Simulation summary

MnGeS₄ (C2/m) by r²SCAN+rVV10 -> layer exfoliation energy 18.4 meV Å⁻², E_exf 61 meV per atom, exfoliation energy relative to a lower-energy bulk stacking 19.0 meV Å⁻², ionization potential of the 2D sheet 6.50 eV
V3SeBr7 (Cm) by r²SCAN+U+rVV10 -> layer exfoliation energy 14.6 meV Å⁻², E_exf 63 meV per atom, electrostatic potential step across the monolayer 0.18 eV, net magnetisation M of the isolated layer 6 μB per formula unit, overall nucleus-to-nucleus thickness of the 2D sheet 2.95 angstrom